DFT results

We ran r2SCAN + SOC on Ag2SnCl6 in #148 and found that its valence-band spin-splitting energy is 0.00 meV, its k-linear spin-splitting coefficient of the valence band is 0.00 eV Å, its energy separation of the spin-split conduction bands is 0.00 meV and its linear spin-splitting coefficient of the conduction band is 0.00 eV Å. We ran r2SCAN + SOC on Cs2MgSiS4 in #70 and found that its valence-band spin-splitting energy is 0.00 meV, its k-linear spin-splitting coefficient of the valence band is 0.00 eV Å, its energy separation of the spin-split conduction bands is 0.00 meV and its linear spin-splitting coefficient of the conduction band is 0.00 eV Å. When CaZr2Pd9 in #123 is calculated with r2SCAN with the coupling to phonons, the γ (r2SCAN, with SOC correction if any) is 8.34 mJ/(mol K²). We ran r2SCAN on TaRuCo in #194 (ε_[0001] = -1.5%, uniaxial) and found that its average Poisson strain is 0.378 %. We ran PET-OMat-S (machine-learned potential) on tetragonal silver gallium sulfide (+1.6% (110) biaxial strain, out-of-plane dimension fixed) and found that its E(ε) − E(0) is 4.611 meV atom⁻¹ and its mean biaxial stress (tension positive) is 2.018 GPa. When CsRa2Nb3O10 in #123 is calculated with r2SCAN shifted to the HSE06 gap, the long-wavelength limit of the optical refractive index n∞ is 2.08, the ε∞ is 4.33, the refractive index at 589 nm is 2.14, the long-wavelength refractive-index anisotropy is 0.011, the Δn(589 nm) is 0.004 and the Abbe value is 24. When Co5Ni6Ir in #71 is calculated with r2SCAN, the calculated electronic band gap is 0.00 eV. We ran r2SCAN on TiNb2Al in #123 (remark: elastically unstable) and found that its density is 6.32 g cm⁻³. When a selenium-on-tellurium substitution in InGeTe3 in #162 (optimal growth conditions for forming the defect) is calculated with r2SCAN+rVV10 with HSE06 band edges, the E_form (EF at midgap) is 0.07 eV. We ran r2SCAN+rVV10 and HSE06 on C4H6CuN8 in #14 and found that its highest polar LO phonon frequency is 3483 cm^-1. When p-type transport in zinc gallium selenide (ZnGa2Se4) in #111 is calculated with HSE06 + SOC, the maximum S²σ/τ at room temperature for abs(S) ≥ 100 μV/K is 12 ×10¹⁰ W/(m K² s). When rock-salt manganese selenide is calculated with r2SCAN, the second-order elastic constant C11 is 132 GPa, the second-order elastic constant C12 is 42.6 GPa and the second-order elastic constant C44 is 38.6 GPa. When electrons in Li2Ta4O11 in R-3c is calculated with r2SCAN + SOC, the S (900 K, doping 1e+18 cm⁻³) is -743 μV/K, the S (900 K, doping 1e+19 cm⁻³) is -544 μV/K, the S (900 K, doping 1e+20 cm⁻³) is -346 μV/K and the S (900 K, doping 1e+21 cm⁻³) is -147 μV/K. We ran SevenNet-0 (machine-learned potential) on dinickel nitride (Ni2N) in #60 (remark: doubtful: it relaxed to a cell whose proportions differ from the given one's by over 8%) and found that its lowest optical phonon frequency at Γ (imaginary shown as negative) is 52.27 cm^-1. We ran r2SCAN on NbPd2Au in Pmmn and found that its absolute value of eQV_zz/h at the palladium nucleus is 19.9 MHz and its maximum palladium nuclear quadrupole resonance (NQR) frequency is 5.56 MHz. We ran r2SCAN on MgHgSeTe in #8 and found that its Debye characteristic temperature from elastic data is 164.1 K. We ran HSE06 on NiAs-type titanium monoselenide in #194 ((11-20) in-plane biaxial strain of -2%) and found that its lowest optical phonon frequency at Γ (imaginary shown as negative) is 182.3 cm^-1. We ran HSE06 on the Mg2ZnMoN4(101) surface in #121 (terminated by half a layer of Zn over N, from the bulk band edges) and found that its CBM depth below vacuum is 2.70 eV. We ran r2SCAN on Sc3Ti13C8 in #166 and found that its density is 4.22 g cm⁻³, its energy relative to the most stable decomposition products is 84 meV atom⁻¹, its cohesive energy Ec is 6.25 eV per atom and its total density of states (TDOS) at EF is 0.76 per eV per atom. When yttrium fluoride (YF3) in #176 is calculated with r2SCAN, the me* (∥ ab) is 2.0 m_0 and the electron effective mass along [001] is 2.2 m_0. We ran HSE06 on Ba 3d5/2 core electrons in Ba2ZnO3 in #15 and found that its EB referred to the valence-band maximum (VBM) is 773.58 eV. We ran r2SCAN+D3(BJ) on C4H20B4F2N2O6 in #2 (at 3 GPa) and found that its B0 is 37 GPa. When Ti2TaFe3 in #123 is calculated with r2SCAN, the imaginary part of the interband dielectric function at 0.5 eV is 56, the imaginary part of the interband dielectric function at 0.75 eV is 36, the imaginary part of the interband dielectric function at 1 eV is 30, the imaginary part of the interband dielectric function at 1.25 eV is 29, the imaginary part of the interband dielectric function at 1.5 eV is 27 and the imaginary part of the interband dielectric function at 2 eV is 28. We ran HSE06 on a magnesium-on-gallium substitution in GaAl2Sb3 in #9 and found that its trap level Et − Ev (−/0) is 0.03 eV and its trap depth Ec − Et (−/0) is 1.56 eV.